HSE06 predicts that AgFeKF6 in C2 has a cell volume per atom of 17.2 A^3/atom. r²SCAN+rVV10 gives Al2O3-Y2O3 glass (38 mol% Y2O3, balance Al2O3) (remark: a learned potential made the glass; this method failed its lab check; its conductivities tend to be low) an Allen–Feldman κ at 100 K of 0.467 W m-1 K-1, an Allen–Feldman κ at 150 K of 0.679 W m-1 K-1, an Allen–Feldman κ at 200 K of 0.835 W m-1 K-1, an Allen–Feldman κ at 250 K of 0.949 W m-1 K-1, an Allen–Feldman κ at 400 K of 1.14 W m-1 K-1 and an Allen–Feldman κ at 500 K of 1.20 W m-1 K-1. r2SCAN gives caesium trivanadate in P21/m an elastic constant C44 of 4.9 GPa, an elastic constant C55 of 11.6 GPa, an elastic constant C66 of 41.3 GPa, an elastic constant C15 of 5.7 GPa, an elastic constant C25 of 3.7 GPa and an elastic constant C35 of 6.0 GPa. r²SCAN+rVV10 predicts that amorphous In49Mg28Sn17Al6 oxide (remark: a learned potential made the glass) has a mass per unit volume of 5.811 g cm⁻³, a modulus of elasticity in tension of 120.133 GPa, an average coordination number of the cations of 5.384, a mean bond length of 2.099 Å and a formation energy of -2.120 eV/atom. r2SCAN gives Zr2Cd in I4/mmm a real permittivity ε′ at 633 nm of -3.2 and an imaginary relative permittivity (2nk) at 633 nm of 22. HSE06 gives Au3GeP7 in P21/m a calculated bandgap energy of 0.00 eV. HSE06 predicts that NiCoRuW in Pmmm (under biaxial strain of +2% in the (001) plane) has a magnetic moment per atom of 0.46 Bohr magnetons per atom. r2SCAN predicts that Y2FeIr4P3 in P-4m2 has a modulus of the Fe atomic spin moment with SO coupling of 2.74 μB. HSE06 + spin-orbit coupling gives CB electrons in ZrSr4N4 in P-1 a (PF/τ)_max (300 K) of 2.5 ×10¹⁰ W/(m K² s), a (PF/τ)_max (600 K) of 7.0 ×10¹⁰ W/(m K² s) and a (PF/τ)_max (900 K) of 12 ×10¹⁰ W/(m K² s). QSGW with the vertex gives half-Heusler IrZrAs a fundamental gap from vertex-corrected quasiparticle self-consistent GW of 0.89 eV and a vertex-corrected QSGW direct band gap of 0.89 eV. r²SCAN+rVV10 gives C30H32N2O8 in P-1 a hole effective mass along the c axis of 2.9 m_0. r2SCAN predicts that the (100) Na2K4Si6O15 surface in C2/c (terminated by half a layer of K over O, from the bulk band edges) has an E_vac − E_CBM of 0.35 eV. r2SCAN predicts that Ho2Zn17 in P63/mmc has a ρλ along the worst axis of 21.5 ×10⁻¹⁶ Ω m². r²SCAN+rVV10 gives a hexagonal TaS2(0001)/orthorhombic Ta3I7(001) junction (remark: this method failed a lab check: work of separation) a work of separation W_sep of 0.179 J m⁻². r2SCAN gives the (010) Cu5Na2Si4O14 surface in P-1 (terminated by Cu over CuO, from the bulk band edges) a VBM depth below vacuum of 6.22 eV. PET-OMAD-S (machine-learned potential) predicts that Al3Cu2Ca in P6/mmm has a cell volume per atom of 16.7 A^3/atom.